Computed values

Compound, Space group, Case, Functional, Remark, Result
tetragonal Ti2NbGe2, P4/mbm, -, r2SCAN, -, formation energy -0.68 eV per atom
Tb3WO6(BO3), P63, "(10-10) surface, ending in O over O and O, from the bulk band edges", r2SCAN, 4f levels left out, surface ionization energy 7.99 eV
trigonal ordered Cs0.5Rb0.5Se0.5S0.5, P3m1, -, r2SCAN+rVV10, -, energy above hull 28 meV/atom; cohesive energy 2.96 eV/atom; density 3.57 g/cm³
orthorhombic Ba2ZnO3, Immm, "uniaxial ε_[100] = +2%, ε⊥ = 0", PBEsol+D3(BJ), -, theoretical smallest direct gap 0.895 eV
monoclinic SrAg2F6, P2_1/m, -, r2SCAN, -, Curie Weiss temperature -154 K
trigonal barium nickel tantalate, P-3m1, -, the RPA on the spins' coupling (on r2SCAN+U's orbitals), -, lead of parallel spins by the RPA -1 meV per magnetic atom
monoclinic LaYIr, C2/m, -, r2SCAN, -, mean Bader charge (La) 1.11 e; mean Bader charge (Y) 1.45 e; mean Bader charge (Ir) -2.56 e
cubic LaP(100)/cubic Gd2O3(110), -, -, r2SCAN+rVV10, -, work of separation 0.965 J/m²; shortest distance across 2.27 Å; interface dipole 1.17 eV
CaPd2Zn3, Cmcm, -, r2SCAN, -, absorption of a small sphere in water (400 to 700 nm) 26 μm²/μm³; absorption of a small sphere in water (700 to 1350 nm) 4.6 μm²/μm³
fluorite CaF2(111)/thortveitite-type In2Si2O7(110), -, -, r2SCAN+rVV10 with HSE06 band edges, -, valence offset (film less substrate) -1.75 eV; conduction offset (film less substrate) 2.96 eV
orthorhombic ordered Ba0.5Sr0.5Cu2, Immm, -, r2SCAN+rVV10, -, volume 22.8 Å³ per atom
"bcc Na(110)/tetragonal Ta5Ge3(110), coincidence cell 3", -, -, r2SCAN+rVV10, -, work of separation 1.44 J/m²; shortest distance across 2.86 Å; contact potential -1.84 eV
Ba2CrO4, P21/c, -, r2SCAN+U, -, mean phonon frequency (Ba) 97 cm-1; mean phonon frequency (Cr) 345 cm-1; mean phonon frequency (O) 353 cm-1
rhombohedral Mo3Se4, R-3, "V_Se⁰, Wyckoff 6c, x = 0, y = 0, z = 0.22, selenium-rich", r2SCAN, -, formation energy 2.61 eV
tetragonal WMo4Si3, I4/mcm, -, r2SCAN, -, states at the Fermi level per eV per atom of its element (W 5d) 0.46; states at the Fermi level per eV per atom of its element (Mo 4d) 0.79; states at the Fermi level per eV per atom of its element (Si 3p) 0.063
tetragonal Y2MgCu3Ge4, P-4m2, -, r2SCAN, -, "electrons per atom (filled shells, Y 4d) 2.1; band centre from the Fermi level (filled shells, Y 4d) -2.80 eV; electrons per atom (filled shells, Cu 3d) 9.7; band centre from the Fermi level (filled shells, Cu 3d) -3.66 eV; electrons per atom (filled shells, Ge 4s) 1.5; band centre from the Fermi level (filled shells, Ge 4s) -8.90 eV"
half-Heusler ZrIrSb, -, -, r2SCAN+D3(BJ)+SOC, -, volume 20.9 Å³ per atom
Ti2AlC MAX phase, P63/mmc, "Co substituting for Ti, 1 in 16", r2SCAN, -, substitution energy 2.73 eV
MnFe2F6, P42/mnm, at 300 K, r2SCAN+U, -, lattice thermal conductivity 6.9 W/(m K); isotopically pure lattice thermal conductivity 6.9 W/(m K); lattice thermal conductivity in 100 nm grains 5.4 W/(m K); lattice thermal diffusivity 2.4 mm²/s; isochoric heat capacity 2.87 MJ/(m³ K); heat capacity weighted anharmonic linewidth percent of frequency 3.1
Bi4In2S9, P-3c1, -, r2SCAN+rVV10, -, field gradient Vzz (In) 0.95 ×10²¹ V/m²; field gradient's asymmetry (In) 0.00; quadrupole coupling size (In) 17.8 MHz; highest NQR line (In) 2.97 MHz
Si33.33O66.67 glass (at.%), -, C_i, HSE06, this method missed its lab check; a learned potential made the glass; HSE06 spreads holes too much in silica; often inside a band, standard deviation over sites of the vertical level above valence band (charge +1 to +2) 1.17 eV; standard deviation over sites of the vertical level above valence band (charge -1 to -2) 0.11 eV
Fm-3m Al(110) on F-43m GaAs(110), -, -, r2SCAN+rVV10, -, shortest distance across 2.50 Å; interface dipole -0.531 eV
rhombohedral CaSc(BO3)2, R-3, -, r2SCAN, -, "rms displacement at 298 K (O, c) 0.115 Å; rms displacement at 298 K (O, perpendicular to c) 0.098 Å"
Pt2Ge2TeS, P21, at 5 GPa, HSE06, -, theoretical smallest direct gap 1.199 eV